Computed values

At the DFT-r2SCAN level, Ta3Ca2Ba5O15 (I4/m, No. 87) shows a states at the Fermi level per eV per atom of its element (Ba 5d) of 0.032, a states at the Fermi level per eV per atom of its element (Ca 3d) of 0.017, a states at the Fermi level per eV per atom of its element (Ta 5d) of 0.005 and a states at the Fermi level per eV per atom of its element (O 2p) of 0.45.
According to r2SCAN+rVV10, InTl2Se3 (C2/c, No. 15) has a states at the Fermi level per eV per atom of its element (Tl 6s) of 0.25, a states at the Fermi level per eV per atom of its element (Tl 6p) of 0.063, a states at the Fermi level per eV per atom of its element (In 5s) of 0.022, a states at the Fermi level per eV per atom of its element (In 5p) of 0.045 and a states at the Fermi level per eV per atom of its element (Se 4p) of 0.37.
According to DFT-r2SCAN, Sn3Rh2Ba3 (Cmcm, No. 63) has a states at the Fermi level per eV per atom of its element (Ba 5d) of 0.48, a states at the Fermi level per eV per atom of its element (Rh 4d) of 0.67, a states at the Fermi level per eV per atom of its element (Sn 5s) of 0.034 and a states at the Fermi level per eV per atom of its element (Sn 5p) of 0.70.
According to DFT-r2SCAN, GaPd8Ta2 (Immm, No. 71) has a states at the Fermi level per eV per atom of its element (Ta 5d) of 0.63, a states at the Fermi level per eV per atom of its element (Pd 4d) of 0.15, a states at the Fermi level per eV per atom of its element (Ga 4s) of 0.030 and a states at the Fermi level per eV per atom of its element (Ga 4p) of 0.18.
According to DFT-r2SCAN, Pt3PdBa9 (P21/m, No. 11) has a states at the Fermi level per eV per atom of its element (Ba 5d) of 0.65, a states at the Fermi level per eV per atom of its element (Pd 4d) of 0.069 and a states at the Fermi level per eV per atom of its element (Pt 5d) of 0.051.
At the DFT-r2SCAN level, Rh2Co2Zr7 (Imm2, No. 44) shows a states at the Fermi level per eV per atom of its element (Zr 4d) of 0.87, a states at the Fermi level per eV per atom of its element (Co 3d) of 0.50 and a states at the Fermi level per eV per atom of its element (Rh 4d) of 0.32.
According to DFT-r2SCAN, Pt3Ti2Sc (P2/m, No. 10) has a states at the Fermi level per eV per atom of its element (Sc 3d) of 0.42, a states at the Fermi level per eV per atom of its element (Ti 3d) of 1.00 and a states at the Fermi level per eV per atom of its element (Pt 5d) of 0.18.
At the DFT-r2SCAN level, ScFeRh2 (P4/mmm) shows a states at the Fermi level per eV per atom of its element (Sc 3d) of 0.16, a states at the Fermi level per eV per atom of its element (Fe 3d) of 0.46 and a states at the Fermi level per eV per atom of its element (Rh 4d) of 0.35.
According to DFT-r2SCAN, GaAuPdHf (F-43m, No. 216) has a states at the Fermi level per eV per atom of its element (Hf 5d) of 0.69, a states at the Fermi level per eV per atom of its element (Pd 4d) of 0.20, a states at the Fermi level per eV per atom of its element (Au 5d) of 0.11, a states at the Fermi level per eV per atom of its element (Ga 4s) of 0.030 and a states at the Fermi level per eV per atom of its element (Ga 4p) of 0.29.
According to DFT-r2SCAN, Ca2SrGeN (P4/mmm, No. 123) has a states at the Fermi level per eV per atom of its element (Sr 4d) of 0.49, a states at the Fermi level per eV per atom of its element (Ca 3d) of 0.23, a states at the Fermi level per eV per atom of its element (Ge 4s) of 0.008, a states at the Fermi level per eV per atom of its element (Ge 4p) of 1.61 and a states at the Fermi level per eV per atom of its element (N 2p) of 0.31.
According to DFT-r2SCAN, GaAuCa2 (Amm2, No. 38) has a states at the Fermi level per eV per atom of its element (Ca 3d) of 0.67, a states at the Fermi level per eV per atom of its element (Au 5d) of 0.093, a states at the Fermi level per eV per atom of its element (Ga 4s) of 0.030 and a states at the Fermi level per eV per atom of its element (Ga 4p) of 1.15.
According to DFT-r2SCAN, Au3PdLa2Si4 (P-4m2, No. 115) has a states at the Fermi level per eV per atom of its element (La 5d) of 0.54, a states at the Fermi level per eV per atom of its element (La 4f) of 0.11, a states at the Fermi level per eV per atom of its element (Pd 4d) of 0.29, a states at the Fermi level per eV per atom of its element (Au 5d) of 0.12 and a states at the Fermi level per eV per atom of its element (Si 3p) of 0.36.
According to DFT-r2SCAN, InZrPt2 (Fm-3m, No. 225) has a states at the Fermi level per eV per atom of its element (Pt 5d) of 0.35, a states at the Fermi level per eV per atom of its element (Zr 4d) of 0.76, a states at the Fermi level per eV per atom of its element (In 5s) of 0.049 and a states at the Fermi level per eV per atom of its element (In 5p) of 0.37.
At the DFT-r2SCAN level, RhMgY (Pnma, No. 62) shows a states at the Fermi level per eV per atom of its element (Y 4d) of 0.63 and a states at the Fermi level per eV per atom of its element (Rh 4d) of 0.25.
At the DFT-r2SCAN level, IrNiFeTa (Pmmm, No. 47) shows a states at the Fermi level per eV per atom of its element (Ta 5d) of 0.24, a states at the Fermi level per eV per atom of its element (Fe 3d) of 0.65, a states at the Fermi level per eV per atom of its element (Ni 3d) of 0.27 and a states at the Fermi level per eV per atom of its element (Ir 5d) of 0.21.
At the DFT-r2SCAN level, Pd12VTe3 (P4/mmm, No. 123) shows a states at the Fermi level per eV per atom of its element (V 3d) of 1.51, a states at the Fermi level per eV per atom of its element (Pd 4d) of 0.75, a states at the Fermi level per eV per atom of its element (Te 5s) of 0.063 and a states at the Fermi level per eV per atom of its element (Te 5p) of 1.04.
According to r2SCAN+rVV10, Y8SnBi3Te4 (R-3m) has a states at the Fermi level per eV per atom of its element (Y 4d) of 0.59, a states at the Fermi level per eV per atom of its element (Sn 5s) of 0.003, a states at the Fermi level per eV per atom of its element (Sn 5p) of 0.10, a states at the Fermi level per eV per atom of its element (Bi 6s) of 0.004, a states at the Fermi level per eV per atom of its element (Bi 6p) of 0.094 and a states at the Fermi level per eV per atom of its element (Te 5s) of 0.005.
According to DFT-r2SCAN, SnPt9Mg2 (P4/mmm, No. 123) has a states at the Fermi level per eV per atom of its element (Pt 5d) of 0.79, a states at the Fermi level per eV per atom of its element (Sn 5s) of 0.14 and a states at the Fermi level per eV per atom of its element (Sn 5p) of 0.19.
At the DFT-r2SCAN level, AuMg3Sc4 (P4/mmm, No. 123) shows a states at the Fermi level per eV per atom of its element (Sc 3d) of 0.96 and a states at the Fermi level per eV per atom of its element (Au 5d) of 0.078.
At the DFT-r2SCAN level, Al6Cu5Rh (Cmmm, No. 65) shows a states at the Fermi level per eV per atom of its element (Rh 4d) of 0.19, a states at the Fermi level per eV per atom of its element (Cu 3d) of 0.049 and a states at the Fermi level per eV per atom of its element (Al 3p) of 0.16.
At the DFT-r2SCAN level, Al2Cu4Ti3 (P-3m1, No. 164) shows a states at the Fermi level per eV per atom of its element (Ti 3d) of 0.65, a states at the Fermi level per eV per atom of its element (Cu 3d) of 0.073 and a states at the Fermi level per eV per atom of its element (Al 3p) of 0.12.
According to DFT-r2SCAN, Rh2Ni6Cr (C2/m, No. 12) has a states at the Fermi level per eV per atom of its element (Cr 3d) of 0.97, a states at the Fermi level per eV per atom of its element (Ni 3d) of 1.01 and a states at the Fermi level per eV per atom of its element (Rh 4d) of 0.75.
At the DFT-r2SCAN level, Sn3Hf5O (P63/mcm, No. 193) shows a states at the Fermi level per eV per atom of its element (Hf 5d) of 0.73, a states at the Fermi level per eV per atom of its element (Sn 5s) of 0.007, a states at the Fermi level per eV per atom of its element (Sn 5p) of 0.094 and a states at the Fermi level per eV per atom of its element (O 2p) of 0.10.
According to DFT-r2SCAN, VTi2C3 (Immm, No. 71) has a states at the Fermi level per eV per atom of its element (Ti 3d) of 0.30, a states at the Fermi level per eV per atom of its element (V 3d) of 0.90 and a states at the Fermi level per eV per atom of its element (C 2p) of 0.15.